| formula | space group | method | remark | result |
|---|---|---|---|---|
| LaMgZnTaO6 | P42/n | DFT-r2SCAN | - | magnetic moment 0.00 μB/formula unit |
| CdZnSiTe4 | I-4 | DFT-r2SCAN | - | magnetic moment per formula unit 0.00 μB |
| Li4ScCoSn2 | R3m | DFT-r2SCAN | - | magnetic moment 0.00 μB/formula unit |
| tetragonal Fe₂NpSi₂ | I4/mmm, no. 139 | DFT-r2SCAN | doubtful: it relaxed to a cell whose proportions differ from the given one's by over 8%; other calculations of this phase find no net moment | total spin moment per formula unit 8.92 μB |
| monoclinic Ag₅Cu₂F₁₂ | C2/m, no. 12 | DFT-r2SCAN | - | total magnetization per formula unit 3.82 μB |
| 2H-S₂V | - | r2SCAN+D3(BJ) | other calculations of this phase find no net moment | total spin moment per formula unit 0.97 μB |
| praseodymium orthoferrite (FeO₃Pr) | - | DFT-HSE06 | 4f moments left out | magnetic moment per formula unit 0.00 μB |
| ErRhPb | P-62m | DFT-r2SCAN | 4f moments left out | total magnetic moment 0.00 μB per formula unit |